Crystal & Space group & Theory & Result \\
\hline
KAcPo2 & R-3m & hybrid DFT (HSE06) & theoretical minimum direct band gap 2.59 eV; theoretical band gap including spin-orbit coupling 1.39 eV; theoretical minimum direct band gap with spin-orbit coupling 1.77 eV \\
orthorhombic FeGeOTe & Pbcm & hybrid DFT (HSE06) & theoretical minimum direct band gap 0.89 eV; theoretical band gap including spin-orbit coupling 0.82 eV \\
triclinic C16H11CdIN2O & P-1 & hybrid DFT (HSE06) & theoretical minimum direct band gap 2.43 eV; theoretical band gap including spin-orbit coupling 2.40 eV; theoretical minimum direct band gap with spin-orbit coupling 2.42 eV \\
orthorhombic Rb2HfSeS2 & Cmcm & hybrid DFT (HSE06) & theoretical minimum direct band gap 2.61 eV; theoretical band gap including spin-orbit coupling 2.60 eV; theoretical minimum direct band gap with spin-orbit coupling 2.60 eV \\